With HSE06+D3(BJ), we obtain for Sn2TaSe4Te2 (space group C2/m) (+1% biaxial strain in the (001) plane, other dimensions held) a mean density of states in a window of roughly ±0.2 eV centred on EF of 0.208 states/eV per atom, an energy difference ΔE with respect to the unstrained lattice of 1.451 meV/atom and an average in-plane normal stress (+ tensile, − compressive) of 0.848 GPa.
Calculations on VRuCoSi3 (space group R3m) (at 6 GPa) with rev-vdW-DF2 yield a mean density of states in a window of roughly ±0.2 eV centred on EF of 0.700 states/eV per atom.
Calculations on Pt2Si (space group I4/mmm) with DFT (LDA) yield a mean density of states in a window of roughly ±0.2 eV centred on EF of 0.246 states/eV per atom and a ⟨vF⟩ of 10.59 10⁵ m/s.
With DFT-HSE06, we obtain for RuCo6Ag3 (space group P3m1) (+3.6% uniaxial strain along [1-100]) a mean density of states in a window of roughly ±0.2 eV centred on EF of 0.319 states/eV per atom, a spin polarization ratio near the Fermi energy of -25.15 % and a max. atomic spin moment ms of 2.379 μ_B.
Calculations on HfMo3 (space group P4/mmm) with PBEsol+SOC yield a mean density of states in a window of roughly ±0.2 eV centred on EF of 0.736 states/eV per atom and a ⟨vF⟩ of 5.937 10⁵ m/s.
With optB86b-vdW, we obtain for Rh3Pt2Ni (space group P3m1) (remark: not the ground state) a mean density of states in a window of roughly ±0.2 eV centred on EF of 1.933 states/eV per atom, a spin polarization ratio near the Fermi energy of -4.75 % and a max. atomic spin moment ms of 0.720 μ_B.
Calculations on Hf3Ti2In(010) (space group Cmmm) (13.2 Å film) with r2SCAN+SOC yield a mean density of states in a window of roughly ±0.2 eV centred on EF of 1.488 states/eV per atom.
Calculations on Ti2FeIr2PdAl2 (space group P-4m2) with DFT-HSE06 yield a mean density of states in a window of roughly ±0.2 eV centred on EF of 0.251 states/eV per atom, a spin polarization ratio near the Fermi energy of 25.79 % and a max. atomic spin moment ms of 1.295 μ_B.
Calculations on Pd5CuP (space group P4/mmm) with DFT-HSE06 yield a mean density of states in a window of roughly ±0.2 eV centred on EF of 0.289 states/eV per atom.
With optB88-vdW, we obtain for HfW2NbSi4 (space group Pm) a mean density of states in a window of roughly ±0.2 eV centred on EF of 0.423 states/eV per atom.
Calculations on ScZr4Al (space group Cmmm) with DFT-PBEsol yield a mean density of states in a window of roughly ±0.2 eV centred on EF of 1.302 states/eV per atom, a VRH shear modulus G of 29.61 GPa, a polycrystalline Young's modulus (Hill) of 80.11 GPa, a Voigt-Reuss-Hill Poisson ratio ν_VRH of 0.353, a longitudinal wave velocity of the polycrystalline aggregate of 4.769 km s⁻¹ and a polycrystalline shear wave velocity of 2.275 km s⁻¹.
With HSE03, we obtain for Mg2ScPd2 (space group C2/m) a mean density of states in a window of roughly ±0.2 eV centred on EF of 0.378 states/eV per atom.
With DFT-r2SCAN, we obtain for NbMo7 (space group Cmmm) a mean density of states in a window of roughly ±0.2 eV centred on EF of 0.545 states/eV per atom.
Calculations on HfCuNi (space group I4mm) (on the lattice of HfPdNi) with r2SCAN+rVV10 yield a mean density of states in a window of roughly ±0.2 eV centred on EF of 0.379 states/eV per atom, a ⟨vF⟩ of 4.985 10⁵ m/s, an isotropically averaged Drude plasma energy of 4.294 eV, a ħω_p,ab of 4.559 eV, a Drude plasma frequency for light polarized along c of 3.708 eV and a direction-averaged resistivity scaling figure of merit (ρ0λ) of 14.56 10⁻¹⁶ Ω m².
With DFT-HSE06, we obtain for MnGa (space group P213) (at 15 GPa) a mean density of states in a window of roughly ±0.2 eV centred on EF of 0.428 states/eV per atom, a spin polarization ratio near the Fermi energy of -63.08 % and a max. atomic spin moment ms of 3.576 μ_B.
With r2SCAN+SOC, we obtain for Ta2AlC MAX phase (space group P63/mmc) a mean density of states in a window of roughly ±0.2 eV centred on EF of 0.334 states/eV per atom.